We ran r²SCAN shifted to the HSE06 gap on ErYO2Se (space group P3m1) and found that its real part of the refractive index at 589 nm with the electric field perpendicular to c is 2.30 and its nc(589 nm) is 2.33.
When MgN2Zr (space group No. 62) is calculated with GGA-PBEsol (remark: without LO-TO splitting), the ω_max(Γ) is 723 cm^-1.
We ran r²SCAN shifted to the HSE06 gap on In2O6TlY (space group No. 146) and found that its real part of the refractive index at 589 nm with the electric field perpendicular to c is 2.21 and its nc(589 nm) is 2.12.
We ran r²SCAN on Co substituting for Fe in LaFeCN (space group P4/nmm) (1 in 8) (remark: doubtful: the cells may be in different spin or electronic states, so their differences needn't come from the stated change) and found that its substitution energy is -0.60 eV.
We ran HSE06+SOC on electrons in Cd(C4H3N2Cl)2(SCN)2 (space group No. 2) and found that its Seebeck coefficient α for a doping density of 1e+18/cm³ at 600 K is -705 μV K⁻¹, its Seebeck coefficient α for a doping density of 1e+19/cm³ at 600 K is -506 μV K⁻¹, its Seebeck coefficient α for a doping density of 1e+20/cm³ at 600 K is -309 μV K⁻¹ and its Seebeck coefficient α for a doping density of 1e+21/cm³ at 600 K is -122 μV K⁻¹.
We ran r²SCAN on Ba4MgIn2 (space group R-3m) and found that its V/N is 44.2 Å^3/atom.
When zirconium substituting for tantalum (Zr_Ta) in non-crystalline Ta28.57O71.43 (at.%) (averaged over sites, EF = E_VBM, μ_Zr from ω-Zr and μ_Ta from bcc Ta) is calculated with r²SCAN (remark: the same calculation in HSE06 failed its lab check; a learned potential made the glass), the formation energy of the 0 charge state is 0.96 eV, the formation energy of the -1 charge state is 1.26 eV and the formation energy of the -2 charge state is 5.08 eV.
We ran r²SCAN on MgMnO2 (space group C2/m) and found that its lattice parameter a is 5.238 Å, its lattice parameter b is 3.053 Å and its cell parameter along the c axis is 5.330 Å.